DFT-r2SCAN predicts that Ca3Cu2O4F2 (I4/mmm) has an electron effective mass m* of 1.10 m_e.

r2SCAN with HSE06 band edges gives S replacing P (SP) in ZnSnP14 (Pnma, no. 62) (8d site (0.14, 0.05, 0.12)) a zero-phonon line for hole capture in charge state 0 of 1.35 eV, a relaxation energy for hole capture in charge state 0 of 0.62 eV, an avg. phonon energy (h⁺ capture at q = 0) of 17 meV, a lower bound to the Huang-Rhys S factor for hole capture at a centre in charge state 0 of 37.6, a classical barrier ΔEb for non-radiative hole capture in the 0 charge state of 0.21 eV and an emission peak energy for radiative hole capture in charge state 0 of 0.72 eV.

r2SCAN with HSE06 band edges predicts that a missing O atom (VO) in TeSO4 (Ima2, no. 46) (Wyckoff 8c, x = 0.07, y = 0.64, z = 0.5) (remark: By its imaginary polar vibration the perfect crystal would distort at 0 K, and these numbers are for the undistorted form) has an ε(-/2-) − Ev of 2.84 eV and an Ec − ε(-/2-) of 1.52 eV.

DFT-r2SCAN gives Pt2Ga2Bi (I4/mmm, no. 139) an elastic constant C11 of 146 GPa, an elastic constant C12 of 111 GPa, an elastic constant C13 of 95.1 GPa, an elastic constant C33 of 210 GPa, an elastic constant C44 of 46.8 GPa and an elastic constant C66 of 29.1 GPa.

r2SCAN with HSE06's shift predicts that As19S73Te8 glass (remark: a learned potential made the glass) has an optical constant n at 1550 nm of 2.452.

r2SCAN+rVV10 predicts that Rb5KH6 (C2/m, no. 12) has a ΔE_hull of 3 meV/atom, a cohesive energy Ec of 1.87 eV atom⁻¹ and a mass per unit volume of 2.56 g cm⁻³.

DFT-r2SCAN predicts that Ca2ScIrO6 (C2/m) has a volume of 12.0 A^3/atom.

r2SCAN+rVV10 predicts that Hg5In4Cl4 (C2/m, no. 12) has a density of states at the Fermi level with spin-orbit coupling of 0.17 per eV per atom.

GW (G0W0@r2SCAN) gives Ca2Ti3O8 (C2/m, no. 12) a calculated direct gap Eg^dir of 5.07 eV, a spectral weight of the quasiparticle peak at the VBM of 0.74 and a quasiparticle renormalization factor Z at the CBM of 0.75.

MVS predicts that Hf3MoN (Pm-3m, no. 221) has a calculated energy band gap of 0.00 eV.

DFT-r2SCAN predicts that Li2Ag2TiS4 (I-42m, no. 121) has an orientationally averaged effective hole mass (harmonic average) of 0.800 m_e.

r2SCAN+rVV10 predicts that Y4InTe2 (Cmcm, no. 63) has an ε2^inter(3 eV) of 7.9 and an ε2^inter(5 eV) of 6.8.